Simulation summary

Task: estimate the DFT-r2SCAN result for ordered CaPd2Sn0.5Si1.5 (#115).
Answer: width of the hyperbolic region 0.00 eV and average interband ε₂ between 800 and 2500 nm 37

Task: estimate the DFT-r2SCAN result for Au2SiSb (#166).
Answer: width of the hyperbolic region 0.00 eV and average interband ε₂ between 800 and 2500 nm 57

Q: What does DFT-r2SCAN give for La2PdAg (#11)?
A: The width of the hyperbolic region is 0.00 eV and the average interband ε₂ between 800 and 2500 nm is 30.

Q: What does DFT-r2SCAN give for SrAu2Sn2 (#12)?
A: The width of the hyperbolic region is 0.00 eV and the average interband ε₂ between 800 and 2500 nm is 16.

Q: What does r2SCAN+rVV10 give for CoS (cobaltous sulfide) (#129)?
A: The width of the hyperbolic region is 1.06 eV and the average interband ε₂ between 800 and 2500 nm is 9.2.

Q: What does DFT-r2SCAN give for Au4InSnBi2 (Imma)?
A: The width of the hyperbolic region is 0.00 eV and the average interband ε₂ between 800 and 2500 nm is 49.

Q: What does DFT-r2SCAN give for LaSc2Pt2 (I4/mmm)?
A: The width of the hyperbolic region is 0.00 eV and the average interband ε₂ between 800 and 2500 nm is 33.

Task: estimate the DFT-r2SCAN result for Mo3Rh5 (Cmmm).
Answer: width of the hyperbolic region 0.00 eV and average interband ε₂ between 800 and 2500 nm 89